Computed values

pyrochlore yttrium dititanate by r2SCAN => unit cell volume 1029 Å³, number of atoms in the cell 88
Pd3Te8 [R-3] by PBEsol => volume of the conventional unit cell (hexagonal axes) 811.4 Å³, number of atoms in the cell 33
La2Mg2Te5 [Cmc2_1] by r2SCAN => unit-cell volume (36 atoms) 1124 Å³, volume per atom 31.23 Å³
ordered In0.8Ga0.2As [I-4] by PBEsol0+SOC => unit cell volume (20 atoms) 527.2 Å³, volume per atom 26.36 Å³